{"formula": "Sb1.75Cr0.25S3", "sg": "P1, no. 1", "case": "randomly mixed alloy", "xc": "r2SCAN+rVV10", "remark": "The cell didn't keep the structure that is given, since its atoms moved up to 1.2 Å from their sites, so its values are those of a distorted form", "mean sizes of spin moments in atomic spheres (Cr) [μB]": 2.73}
{"formula": "GdTi0.5Sc0.5O3", "sg": "Pnma, no. 62", "case": "randomly mixed alloy", "xc": "r2SCAN+U", "mean sizes of spin moments in atomic spheres (Gd) [μB]": 6.84, "mean sizes of spin moments in atomic spheres (Ti) [μB]": 0.67}